Calculated properties

When Ba₃ZrO₅ (No. 123) is calculated with r2SCAN, the volume is 18 Å³/atom. When CsNa₂Au₃S₃ (No. 51) is calculated with PBEsol, the net magnetic moment is 0.0 μB/atom. When CsFeHgAs (No. 129) is calculated with r2SCAN, the density is 6.71 g/cm³, the energy above competing phases is 4 meV/atom, the cohesive energy is 2.52 eV/atom and the states at Fermi level is 0.49 per eV per atom. We ran PBEsol on PdNiSn₂ (No. 164) (remark: without LO-TO splitting) and found that its highest zone-center phonon frequency is 245 cm-1.